tetragonal RuNi in P4/mmm, tetragonal / PW91 / unit cell volume (2 atoms) 24.78 Å³
trigonal CsAu3S2 in P-3m1, trigonal / HSEsol / cell volume V (6 atoms) 176.9 Å³
Sr2ZrNbO6 in P4/mmm / PBE / unit-cell volume (Z = 1) 141.3 Å³
monoclinic Sn2Ge3S2Te3 in Cm, monoclinic / PBEsol / unit cell volume 505.5 Å³ / number of atoms in the cell 20
monoclinic LiSrInO3 in P2_1/m, monoclinic / r2SCAN / volume of the unit cell (12 atoms) 156.4 Å³ / volume per atom 13.03 Å³
rhombohedral La2GaYO6 in R-3, rhombohedral / r2SCAN / unit cell volume (hexagonal axes) 406.9 Å³ / number of formula units Z 3 / volume per atom 13.56 Å³
monoclinic Al3P2Sb in Cm, monoclinic / PET-OMAD-S (machine-learned potential) / unit cell volume 552.4 Å³ / number of formula units Z 4 / volume per atom 23.02 Å³
HfMo3C4 in Cmmm / r2SCAN / unit cell volume (16 atoms) 172.8 Å³
triclinic AgCrTiS4 in P1, triclinic / r2SCAN / unit cell volume 548.2 Å³ / number of formula units Z 4 / volume per atom 19.58 Å³
orthorhombic Y4Se3S3 in Pmc2_1, orthorhombic / HSE06 / unit cell volume 462.3 Å³ / number of formula units Z 2
triclinic C13H12Br2N4OPb in P-1, triclinic / r²SCAN+rVV10 / unit cell volume (Z = 2) 746.5 Å³
tetragonal Nb5Tl2Te2 in P4/nmm, tetragonal / PBEsol / conventional cell volume 398.0 Å³ / number of formula units Z 2
L21 TiAu2In / LDA / unit cell volume 273.9 Å³ / number of atoms in the cell 16 / volume per atom 17.12 Å³
orthorhombic SrO2 in Cmcm, orthorhombic / vdW-DF3-opt1 (remark: doubtful: it relaxed to a cell whose proportions differ from the given one's by over 8%) / conventional cell volume 202.8 Å³ / number of formula units Z 4 / volume per atom 16.90 Å³
monoclinic SnRuTe in P2_1/c, monoclinic / r²SCAN+rVV10 / unit cell volume (12 atoms) 259.4 Å³ / volume per atom 21.62 Å³
hexagonal Ga2NP in P-6m2, hexagonal / optB88-vdW / volume of the conventional unit cell (Z = 1) 82.99 Å³ / volume per atom 20.75 Å³
Zn4AlGa3P4O4 in P1 / r2SCAN / conventional cell volume 249.6 Å³ / number of formula units Z 1
Mn2Fe3 in C2/m / PBEsol / conventional cell volume (Z = 2) 106.9 Å³
tetragonal SrAg2Al2 in I4/mmm, tetragonal / PBEsol / cell volume (10 atoms) 215.5 Å³
orthorhombic Al4P2AsSb in Pmm2, orthorhombic / GFN1-xTB (tight binding) / volume of the unit cell 177.6 Å³ / number of atoms in the cell 8
tetragonal ZrMn4Ga2Sn in I4/mmm, tetragonal / r²SCAN+rVV10 / unit cell volume 257.4 Å³ / number of formula units Z 2
KLaCl4 in P4/mmm / LAK / unit cell volume 175.1 Å³ / number of formula units Z 1
rhombohedral Sc2MgN in R-3m, rhombohedral / r2SCAN / volume of the unit cell (hexagonal axes, 12 atoms) 212.2 Å³
triclinic C4Br4S3 in P-1, triclinic / rVV10 / unit-cell volume 491.4 Å³ / number of atoms in the cell 22 / volume per atom 22.34 Å³
hexagonal Ta2HfSnS4 in P-6m2, hexagonal / PET-MAD-S 1.6 (machine-learned potential) / unit cell volume (Z = 2) 322.3 Å³
SrHF in P4/nmm / r2SCAN / cell volume V 98.85 Å³ / number of atoms in the cell 6 / volume per atom 16.48 Å³
cubic TiNi2Sn in Fm-3m, cubic / LDA / volume of the conventional unit cell 212.9 Å³ / number of formula units Z 4
orthorhombic Cu2ZnSiS4 in Pmn2_1, orthorhombic / HSEsol / unit-cell volume 283.2 Å³ / number of atoms in the cell 16
hexagonal Pu2Ga3Al in P6_3/mmc, hexagonal / r2SCAN / cell volume V 234.1 Å³ / number of formula units Z 2 / volume per atom 19.51 Å³
rock-salt LiF / PET-MAD-S 1.6 (machine-learned potential) / unit-cell volume (8 atoms) 64.26 Å³
Ta2AsP in Cm / AM05 / cell volume (16 atoms) 258.5 Å³ / volume per atom 16.16 Å³
purple plague (AuAl2) in Fm-3m, cubic / revTPSS / unit cell volume (Z = 4) 216.6 Å³ / volume per atom 18.05 Å³